DFT results

We ran r²SCAN on Rh5Fe2V (space group #55) and found that its net magnetic moment is 1.13 μB per atom.
We ran r²SCAN on PdRh9Cr2 (space group #123) and found that its net magnetic moment is 0.19 μB per atom.
When Np2CeNa3Se6 (space group #12) is calculated with r2SCAN+rVV10, the net magnetic moment is 0.75 μB per atom.
We ran r²SCAN on SnCdP2 chalcopyrite and found that its net magnetic moment is 0.00 μB per atom.
We ran LDA on Co5Pd4 (space group #139) (spins ferromagnetic) and found that its net magnetic moment is 1.12 μB per atom.
When Sn2Cu3Co3 (space group #38) is calculated with WC, the net magnetic moment is 0.22 μB per atom.
We ran r²SCAN on TiO4S (space group #14) and found that its net magnetic moment is 0.00 μB per atom.
When Ta3Co16 (space group P63/m) is calculated with r²SCAN, the net magnetic moment is 0.89 μB per atom.
We ran r²SCAN on Zr2UO6 (space group #12) and found that its net magnetic moment is 0.22 μB per atom.
We ran r²SCAN on Mn6Ta3Ti3Ge5Si (space group #189) and found that its net magnetic moment is 0.00 μB per atom.
When In3Te2 (space group R-3m) is calculated with r²SCAN, the net magnetic moment is 0.00 μB per atom.
When NbYSi (space group #139) is calculated with r²SCAN, the net magnetic moment is 0.00 μB per atom.
We ran HSE12s on NiPt6Ru (space group #123) and found that its net magnetic moment is 0.86 μB per atom.
When Pt12Mn3Mo (space group #123) is calculated with r²SCAN, the net magnetic moment is 0.94 μB per atom.
We ran r²SCAN on AmRbO3 (space group #221) and found that its net magnetic moment is 0.00 μB per atom.
When PrRbS2 (space group #166) is calculated with mBEEF, the net magnetic moment is 0.50 μB per atom.
We ran r²SCAN on Co6Ni4Pd3Cu11 (space group I4/mmm) (remark: the magnetic order is undecided) and found that its net magnetic moment is 0.57 μB per atom.
We ran rev-vdW-DF2 on Mg3B2O2 (space group R-3m) and found that its net magnetic moment is 0.00 μB per atom.
When AlGa3Sc6 (space group #11) is calculated with r²SCAN, the net magnetic moment is 0.00 μB per atom.
We ran r²SCAN on LuAgMgTe3 (space group P63mc) and found that its net magnetic moment is 0.00 μB per atom.
When CrPSeS3 (space group C2/m) is calculated with r2SCAN+rVV10, the net magnetic moment is 0.00 μB per atom.
When La2MnGaO6 (space group P21/c) is calculated with r2SCAN+U, the net magnetic moment is 0.40 μB per atom.
We ran r²SCAN on BiInSc4O (space group #63) and found that its net magnetic moment is 0.24 μB per atom.
We ran r2SCAN+U+rVV10 on TiAsO3 (space group #15) and found that its net magnetic moment is 0.00 μB per atom.